Simulation summary

When NaAgYInI6 (R3, No. 146) is calculated with SCAN+rVV10, the cell volume (hexagonal axes, 30 atoms) is 1157 Å³. When Zn3GeS4 (Pmm2, No. 25) is calculated with r2SCAN+rVV10, the cell volume is 169.5 Å³, the number of formula units Z is 1 and the volume per atom is 21.19 Å³. We ran PET-OMAD-S (machine-learned potential) on Zr3TiTa4Si4 (Amm2, No. 38) and found that its cell volume is 418.2 Å³, its number of formula units Z is 2 and its volume per atom is 17.42 Å³. We ran r2SCAN on Zr6Ru7Ga16 (Fm-3m, No. 225) and found that its cell volume is 1872 Å³, its number of formula units Z is 4 and its volume per atom is 16.14 Å³. We ran r2SCAN+D3(BJ) on YRh2Zn2 (P4/mbm, No. 127) and found that its cell volume is 157.0 Å³ and its number of atoms in the cell is 10. We ran PBEsol on CaLi (Pm-3m, No. 221) and found that its cell volume is 61.07 Å³, its number of formula units Z is 1 and its volume per atom is 30.53 Å³. When RuCuZn2 (R-3m, No. 166) is calculated with SevenNet-l3i5 (machine-learned potential), the cell volume (hexagonal axes, Z = 3) is 166.0 Å³. We ran r2SCAN on Fe2CoNi3 (P2/m, No. 10) and found that its cell volume is 66.07 Å³ and its number of atoms in the cell is 6. We ran r2SCAN on IrRhGe4 (I41/amd) and found that its cell volume (24 atoms) is 411.2 Å³. When ordered GaAs0.5Sb0.5 (P3m1, No. 156) is calculated with PET-MAD-S 1.6 (machine-learned potential), the cell volume (4 atoms) is 103.4 Å³ and the volume per atom is 25.86 Å³. We ran LDA on CdMg4SeTe4 (Imm2, No. 44) and found that its cell volume is 630.2 Å³ and its number of formula units Z is 2. When Ta6CP5 (Amm2, No. 38) is calculated with PBEsol, the cell volume is 396.3 Å³, the number of formula units Z is 2 and the volume per atom is 16.51 Å³. We ran r2SCAN+U+rVV10 on Mn2Br3F (C2/m, No. 12) and found that its cell volume (Z = 4) is 627.6 Å³. We ran SevenNet-l3i5 (machine-learned potential) on Pb2TiO3F2 (P4/nmm, No. 129) and found that its cell volume (16 atoms) is 238.4 Å³ and its volume per atom is 14.90 Å³. When RbLiY2O4 (Cmcm, No. 63) is calculated with r2SCAN, the cell volume (32 atoms) is 465.9 Å³. We ran r2SCAN on Mg2Co3O8 (C2/m) and found that its cell volume is 250.4 Å³ and its number of formula units Z is 2. We ran PBEsol on Ti3Pt2NiAl3 (P-62m) and found that its cell volume (9 atoms) is 133.8 Å³. When TiVAl (I4mm, No. 107) is calculated with MACE-MPA-0 (machine-learned potential), the cell volume is 93.89 Å³ and the number of atoms in the cell is 6. We ran r2SCAN on Ag2TaNbO6 (C2/m, No. 12) and found that its cell volume is 570.8 Å³ and its number of atoms in the cell is 40. We ran r2SCAN on MgZn2SSe2 (P3m1) and found that its cell volume (Z = 1) is 110.8 Å³ and its volume per atom is 18.46 Å³. We ran r2SCAN+U on CuIn2O4 (Imma, No. 74) and found that its cell volume is 355.0 Å³ and its number of atoms in the cell is 28. We ran r2SCAN on Li3RuRh (R3m, No. 160) and found that its cell volume (hexagonal axes) is 210.0 Å³, its number of formula units Z is 3 and its volume per atom is 14.00 Å³. When TiTa (P4/nmm) is calculated with SG4, the cell volume (4 atoms) is 68.88 Å³ and the volume per atom is 17.22 Å³. We ran r2SCAN on ZrRuH3 (Pm-3m, No. 221) and found that its cell volume is 43.85 Å³, its number of formula units Z is 1 and its volume per atom is 8.770 Å³. When AuCuAs2O2Se2 (P-4m2, No. 115) is calculated with r2SCAN, the cell volume (Z = 1) is 124.8 Å³. When CdV2O4 (Cmcm) is calculated with r2SCAN (remark: not the ground state; doubtful: it relaxed to a cell whose proportions differ from the given one's by over 8%), the cell volume (Z = 4) is 293.2 Å³. We ran MACE-MPA-0 (machine-learned potential) on Hf2ZrSiO8 (Amm2, No. 38) and found that its cell volume (24 atoms) is 268.0 Å³. We ran r2SCAN+rVV10 on Cu5PdCl12 (P-1, No. 2) and found that its cell volume (18 atoms) is 389.5 Å³. When BiSiBO5 (P31, No. 144) is calculated with r2SCAN, the cell volume (Z = 3) is 267.1 Å³ and the volume per atom is 11.13 Å³. When KYbBr3 (Pm-3m) is calculated with MACE-MPA-0 (machine-learned potential), the cell volume is 185.0 Å³ and the number of formula units Z is 1. When MgFeAl6Si2O12(BO3)2 (Pmc21, No. 26) is calculated with r2SCAN+U, the cell volume (Z = 2) is 658.2 Å³. We ran PBEsol on sodium thioarsenate (I-43m, No. 217) and found that its cell volume is 341.2 Å³ and its number of formula units Z is 2.